Task: estimate the r²SCAN + spin-orbit coupling result for B4TeO8 [C2/c].
Answer: spin-orbit-induced spin splitting in the valence band 0.00 meV, spin-splitting parameter α of the valence band 0.00 eV Å, spin splitting of the conduction band 0.00 meV and linear spin-splitting coefficient of the conduction band 0.00 eV Å

Task: estimate the r²SCAN + spin-orbit coupling result for TlMgSbS3 [P21/m].
Answer: spin-orbit-induced spin splitting in the valence band 0.00 meV, spin-splitting parameter α of the valence band 0.00 eV Å, spin splitting of the conduction band 0.00 meV and linear spin-splitting coefficient of the conduction band 0.00 eV Å

Q: What does r²SCAN + spin-orbit coupling give for Cs3TeO3F3 [R3]?
A: The spin-orbit-induced spin splitting in the valence band is 0.00 meV and the spin splitting of the conduction band is 0.00 meV.

Q: What does r²SCAN + spin-orbit coupling give for C18H18N4O8S2Zn [P-1]?
A: The spin-orbit-induced spin splitting in the valence band is 0.00 meV, the spin-splitting parameter α of the valence band is 0.00 eV Å, the spin splitting of the conduction band is 0.00 meV and the linear spin-splitting coefficient of the conduction band is 0.00 eV Å.

Task: estimate the r²SCAN + spin-orbit coupling result for Cu3InTiTe4 [P21/m].
Answer: spin-orbit-induced spin splitting in the valence band 0.00 meV, spin-splitting parameter α of the valence band 0.00 eV Å, spin splitting of the conduction band 0.00 meV and linear spin-splitting coefficient of the conduction band 0.00 eV Å

Task: estimate the r²SCAN + spin-orbit coupling result for BaAg2TiO4 [I222].
Answer: spin-orbit-induced spin splitting in the valence band 4 meV, spin-splitting parameter α of the valence band 0.09 eV Å and spin splitting of the conduction band 0.00 meV

Q: What does r²SCAN + spin-orbit coupling give for CsRa2I5 [Immm]?
A: The spin-orbit-induced spin splitting in the valence band is 0.00 meV, the spin-splitting parameter α of the valence band is 0.00 eV Å, the spin splitting of the conduction band is 0.00 meV and the linear spin-splitting coefficient of the conduction band is 0.00 eV Å.

Q: What does r²SCAN + spin-orbit coupling give for K3AlP2 [P-1]?
A: The spin-orbit-induced spin splitting in the valence band is 0.00 meV, the spin-splitting parameter α of the valence band is 0.00 eV Å, the spin splitting of the conduction band is 0.00 meV and the linear spin-splitting coefficient of the conduction band is 0.00 eV Å.

Task: estimate the r²SCAN + spin-orbit coupling result for perrierite-type Sr4Ti5Si4O22 [C2/m].
Answer: spin-orbit-induced spin splitting in the valence band 0.00 meV, spin-splitting parameter α of the valence band 0.00 eV Å, spin splitting of the conduction band 0.00 meV and linear spin-splitting coefficient of the conduction band 0.00 eV Å

Q: What does r²SCAN + spin-orbit coupling give for Fr2KYCl6 [Fm-3m]?
A: The spin-orbit-induced spin splitting in the valence band is 0.00 meV, the spin-splitting parameter α of the valence band is 0.00 eV Å, the spin splitting of the conduction band is 0.00 meV and the linear spin-splitting coefficient of the conduction band is 0.00 eV Å.

Task: estimate the r²SCAN + spin-orbit coupling result for NbAsO4 [P-1].
Answer: spin-orbit-induced spin splitting in the valence band 0.00 meV, spin-splitting parameter α of the valence band 0.00 eV Å, spin splitting of the conduction band 0.00 meV and linear spin-splitting coefficient of the conduction band 0.00 eV Å

Task: estimate the r²SCAN + spin-orbit coupling result for Y4GaSbS9 [Aea2].
Answer: spin-orbit-induced spin splitting in the valence band 29 meV, spin splitting of the conduction band 13 meV and linear spin-splitting coefficient of the conduction band 0.17 eV Å